r²SCAN+rVV10, harmonic gives half-Heusler PtScSb a vibrational entropy at 298 K by r2SCAN of 102.6 J/(mol K), a lowest phonon among the waves that double the cell (negative if imaginary) by r2SCAN of 75 cm⁻¹, a highest phonon at Γ without the LO shift by r2SCAN of 233 cm⁻¹, a mean phonon frequency by r2SCAN of 162 cm⁻¹, a zero-point energy by r2SCAN of 30.2 meV per atom and a ratio of the lowest phonon gap's upper edge to its lower (1 if there is no gap) by r2SCAN of 1.33.
r²SCAN, harmonic gives Co2NiBe2B [P-3m1] a vibrational entropy at 298 K by r2SCAN of 98.4 J/(mol K), a lowest phonon among the waves that double the cell (negative if imaginary) by r2SCAN of 160 cm⁻¹, a highest phonon at Γ without the LO shift by r2SCAN of 556 cm⁻¹, a mean phonon frequency by r2SCAN of 367 cm⁻¹, a zero-point energy by r2SCAN of 68.3 meV per atom and a most imaginary phonon (negative, or 0 if there is none) by r2SCAN of 0 cm⁻¹.
r²SCAN, harmonic predicts that trigonal Bi₂LaLi₃ [#164] has a vibrational entropy at 298 K by r2SCAN of 215.4 J/(mol K), a lowest phonon among the waves that double the cell (negative if imaginary) by r2SCAN of 34 cm⁻¹, a highest phonon at Γ without the LO shift by r2SCAN of 348 cm⁻¹, a mean phonon frequency by r2SCAN of 176 cm⁻¹, a zero-point energy by r2SCAN of 32.7 meV per atom and a most imaginary phonon (negative, or 0 if there is none) by r2SCAN of 0 cm⁻¹.
r²SCAN, harmonic gives orthorhombic In₄NiYb [#63] a vibrational entropy at 298 K by r2SCAN of 264.6 J/(mol K), a lowest phonon among the waves that double the cell (negative if imaginary) by r2SCAN of 29 cm⁻¹, a highest phonon at Γ without the LO shift by r2SCAN of 216 cm⁻¹, a mean phonon frequency by r2SCAN of 109 cm⁻¹, a zero-point energy by r2SCAN of 20.2 meV per atom and a most imaginary phonon (negative, or 0 if there is none) by r2SCAN of 0 cm⁻¹.